DFT results

1. FeTiWO6 in #102: r2SCAN+U E_hull 33 meV atom⁻¹, D_calc 6.46 g cm⁻³
2. amorphous As30Ge24Te26Se20: r2SCAN+rVV10 (remark: a learned potential made the glass; this method failed its lab check; its conductivities tend to be low) κ_AF at 100 K 0.133 W/m-K, κ_AF at 150 K 0.141 W/m-K, κ_AF at 200 K 0.143 W/m-K, κ_AF at 250 K 0.145 W/m-K, κ_AF at 400 K 0.147 W/m-K, κ_AF at 500 K 0.147 W/m-K
3. BaAl2Si2O8 in #147: r²SCAN density-of-states mass of conduction electrons 0.50 m_e, effective density of states at the conduction band edge at 300 K 8.8e+18 cm^-3, energy separation to the next conduction band 1.69 eV, valence-band hole effective mass 8.1 m_e, DOS effective mass m*_DOS (holes) 16 m_e, valence-band effective DOS at 300 K 1.6e+21 cm^-3
4. CuZnGaTe3 in #8: r²SCAN D_calc 5.80 g cm⁻³, decomposition energy (negative if stable) 13 meV atom⁻¹, atomisation energy per atom 2.91 eV/atom
5. Li3CoFeO5 in C2/m: r2SCAN+U E_hull 21 meV atom⁻¹, D_calc 4.33 g cm⁻³
6. YCoNi2 in #166: r2SCAN+SOC μ₀M_spin 0.41 T
7. HfS2 in #166: r²SCAN constant-volume temperature coefficient of the bandgap at 300 K -0.18 meV/K, band gap ZPR at fixed lattice parameters -105 meV, phonon-induced band gap shift at 300 K (fixed lattice, including zero-point motion) -126 meV
8. Ni2Rh5Ir2 in #2: r²SCAN ħω_p 4.66 eV, root-mean-square Fermi velocity 3.05 ×10⁵ m/s, ρ_0 × λ 7.70 ×10⁻¹⁶ Ω m², minimum plasma frequency 4.49 eV, ω_p,max 4.82 eV, resistivity scaling figure of merit ρλ for the best axis 7.29 ×10⁻¹⁶ Ω m²
9. a-La18.18Si18.18O63.64, Na_i defect, site-averaged value, E_F = E_v, μ(Na) = E(bcc Na) per atom: r²SCAN (remark: the same calculation in HSE06 failed its lab check; a learned potential made the glass) formation energy in charge state +1 -3.36 eV, formation energy in charge state 0 0.79 eV
10. Pb (111) on V-terminated VB2 (0001) (aluminium diboride type): r2SCAN+rVV10 interfacial cleavage energy 2.86 J/m2, work of adhesion (lesser of the work of separation and twice the metal surface energy) 0.93 J/m2, Young–Dupré contact angle 0 deg, interface spacing 2.33 Å
11. LiAgGa2S4 in #121, biaxial ε_∥ = +1.2%, (001) plane: GGA-PBEsol lowest zone-centre optic mode frequency (negative when imaginary) 60.06 1/cm
12. LiPbBrCl2 in #63: HSE theoretical VBM–CBM gap 4.38 eV